With HSE06+D3, we obtain for C2H10N2OTe3W (P21/c, #14) a computed bandgap of 1.9 eV.
Calculations on Hg4SSeTe2 (C2/m, #12) with DFT (PBEsol) yield a computed bandgap of 0.0 eV.
Calculations on AsB32N31 (Imm2, #44) with HSE06+D3 yield a computed bandgap of 4.1 eV.
Calculations on BiRb3Se3 (P213, #198) with hybrid DFT (HSE06) yield a computed bandgap of 2.9 eV.